PBEsol with the coupling to phonons predicts that Nb4SiC3 MAX phase has a γ of 13.46 mJ/(mol K²).